Computed values

r2SCAN+U gives Ti2Cr2LaCa3O12 (P1, No. 1) a volume of the conventional unit cell of 223.8 Å³, a number of formula units Z of 1 and a volume per atom of 11.19 Å³.

PET-MAD-S 1.6 (machine-learned potential) predicts that GaAuBa (Pnma, No. 62) has a unit cell volume (Z = 4) of 310.1 Å³ and a volume per atom of 25.84 Å³.

PET-OMat-S+D3(BJ) (machine-learned potential) gives AgBaSbSe3 (P2_1/m, No. 11) a conventional cell volume (Z = 2) of 325.1 Å³.

DFT-PBEsol predicts that CSi3 (P3m1, No. 156) has a unit cell volume of 57.91 Å³ and a number of atoms in the cell of 4.

MACE-MPA-0 (machine-learned potential) predicts that AlMn3Mg2Se8 (R-3m, No. 166) has a conventional cell volume (hexagonal axes, 42 atoms) of 969.1 Å³ and a volume per atom of 23.07 Å³.

DFT-PBEsol predicts that InSb (P4/mmm) has a conventional cell volume (Z = 1) of 56.14 Å³.

PET-MAD-S 1.6 (machine-learned potential) predicts that Co2PdPbO4 (P2/m, No. 10) has a unit-cell volume of 91.03 Å³ and a number of formula units Z of 1.

DFT-r2SCAN predicts that HoNiO3 (Pnma) has a unit cell volume (20 atoms) of 207.4 Å³.